Calculated properties

r²SCAN predicts that Ca2 N2 Sc1 in P3̄m1 (spin-orbit: if heavy) has an electrical resistivity of a square nanowire 8 nm wide at 300 K (r2SCAN, with any SOC correction) of 24.0 μΩ-cm and a ρ_ph(300 K) × density of 17.5 μΩ cm g/cm³.
r²SCAN predicts that N1 Sc1 Ti2 in Cmmm has an electrical resistivity of a square nanowire 8 nm wide at 300 K (r2SCAN, with any SOC correction) of 36.2 μΩ-cm, a r2SCAN Drude scattering time τ of electrons at 300 K, including any SOC correction of 11.1 fs, a ρ_ph(77 K) from Ziman's formula (r2SCAN, with any SOC correction) of 2.78 μΩ-cm, a plasma frequency (r2SCAN, with any SOC correction) of 3.72 eV, a r2SCAN phonon-limited temperature coefficient of resistivity α at 300 K with any correction for spin-orbit coupling of 0.418 % per K and a maximum-to-minimum directional resistivity ratio of 1.47.
r²SCAN predicts that LaRu2Si2 in I4/mmm has an electrical resistivity of a square nanowire 8 nm wide at 300 K (r2SCAN, with any SOC correction) of 20.7 μΩ-cm, a r2SCAN Drude scattering time τ of electrons at 300 K, including any SOC correction of 16.7 fs, a resistivity due to phonon scattering at 77 K, calculated with Ziman's formula of 2.38 μΩ-cm, a plasma frequency (r2SCAN, with any SOC correction) of 4.19 eV, a r2SCAN phonon-limited temperature coefficient of resistivity α at 300 K with any correction for spin-orbit coupling of 0.379 % per K and a resistivity anisotropy ρ_max/ρ_min (r2SCAN, with any spin-orbit correction) of 2.48.
r²SCAN predicts that Al1 Ba1 Pd2 in Pmmn has an electrical resistivity of a square nanowire 8 nm wide at 300 K (r2SCAN, with any SOC correction) of 24.7 μΩ-cm, a r2SCAN Drude scattering time τ of electrons at 300 K, including any SOC correction of 18.5 fs, a ρ_ph(77 K) from Ziman's formula (r2SCAN, with any SOC correction) of 2.84 μΩ-cm, a ħω_p (r²SCAN) of 4.13 eV, a r2SCAN phonon-limited temperature coefficient of resistivity α at 300 K with any correction for spin-orbit coupling of 0.357 % per K and a resistivity anisotropy ρ_max/ρ_min (r2SCAN, with any spin-orbit correction) of 6.52.